Calculated properties

monoclinic ZrO2 [P21/c], Cl on O's site; HSE06; metastable ε(2+/1+) − Ev 0.37 eV; metastable Ec − ε(2+/1+) 4.83 eV
HfZrO4 [Pc], F on O's site next to interstitial H, an ordered alloy; r²SCAN; metastable ε(2+/1+) − Ev 4.23 eV; metastable ε(1+/0) − Ev 1.76 eV; metastable ε(0/1−) − Ev 4.33 eV; metastable ε(1−/2−) − Ev 4.18 eV